Q: What does r²SCAN+rVV10 give for RhAu2Bi4 (space group C2/m)?
A: The 6p orbital population per Bi atom (occupied states) is 3.1 and the barycentre of the filled part of the Bi 6p band referenced to the Fermi energy is -3.31 eV.

Task: estimate the r²SCAN+U result for Sr2TiNbO6 (space group C2/m).
Answer: 3d orbital population per Ti atom (occupied states) 2.1, barycentre of the filled part of the Ti 3d band referenced to the Fermi energy -5.29 eV, 4d orbital population per Nb atom (occupied states) 2.8, barycentre of the filled part of the Nb 4d band referenced to the Fermi energy -6.36 eV, 2p orbital population per O atom (occupied states) 5.1 and barycentre of the filled part of the O 2p band referenced to the Fermi energy -5.62 eV